DFT results

HSE gives a substitutional N atom adjacent to interstitial Ni in Si a pairing energy for Fermi energy at the valence band edge (isolated defects minus complex) of 0.33 eV.